Computed values

La2Ag4Al5 in Fmmm; r²SCAN; reflectance (450 nm): 56 %; reflectance (550 nm): 59 %; reflectance (633 nm): 59 %; reflectance (650 nm): 59 %